DFT results

| Crystal | Theory | Remark | Result |
|---|---|---|---|
| Zr2InN (0001) deposited on NiSi (111) | r2SCAN+rVV10 | - | W_sep 4.50 J m⁻²; minimum atom–atom distance between film and substrate 2.46 Å; contact potential difference 0.08 eV |
| Fm-3m Co(100) on R-3m MgCN2(01-12) | r2SCAN+rVV10 | this method failed a lab check: work of separation | W_sep 0.79 J m⁻² |
| P42/mnm CrO2(100) on P63/mcm Ti5Si3(10-10) | r2SCAN+rVV10 | - | W_sep 5.32 J m⁻²; minimum atom–atom distance between film and substrate 1.97 Å; contact potential difference 2.66 eV |
| Al (110) deposited on Ac2O3 (01-11) | r2SCAN+rVV10 | this method failed a lab check: work of separation | W_sep 1.22 J m⁻² |
| Re (0001) deposited on rock salt-structured LiCl (001) | r2SCAN+rVV10 | this method failed a lab check: a work of adhesion's change between two substrates | W_sep 0.45 J m⁻²; work of adhesion (limited to the metal's work of cohesion) 0.45 J m⁻²; Young's contact angle 149 ° |
| HfSiO4 (100) deposited on Y2SiO5 (10-1) | r2SCAN+rVV10 | - | W_sep 1.81 J m⁻²; minimum atom–atom distance between film and substrate 2.12 Å; interface dipole potential 1.61 eV |
| P-3m1 CaO2H2(0001) on F-43m CdTe(111)A, fit 2 | r2SCAN+rVV10 | - | W_sep 0.322 J m⁻²; minimum atom–atom distance between film and substrate 2.36 Å; interface dipole potential -1.57 eV |
| Pt (111) deposited on bismite-structured Bi2O3 (−101) | r2SCAN+rVV10 | this method failed a lab check: a work of adhesion's change between two substrates | W_sep 1.18 J m⁻²; work of adhesion (limited to the metal's work of cohesion) 1.18 J m⁻²; Young's contact angle 116 ° |
| Fm-3m Pt(111) on P6/mmm NdGa2(0001), fit 2 | r2SCAN+rVV10 | - | W_sep 4.25 J m⁻²; minimum atom–atom distance between film and substrate 2.71 Å; contact potential difference 2.22 eV |
| Si3Ge (112) [diamond structure (110)] deposited on BaF2 (110) | r2SCAN+rVV10 | - | W_sep 0.50 J m⁻²; minimum atom–atom distance between film and substrate 1.69 Å; interface dipole potential 2.74 eV |
| Ac (100) deposited on Cu2CdGeTe4 (001) | r2SCAN+rVV10 | this method failed a lab check: work of separation | W_sep 2.66 J m⁻² |
| Sn (100) deposited on zircon-structured ZrSiO4 (101) | r2SCAN+rVV10 | this method failed a lab check: a work of adhesion's change between two substrates | W_sep 0.77 J m⁻²; work of adhesion (limited to the metal's work of cohesion) 0.77 J m⁻²; Young's contact angle 73 ° |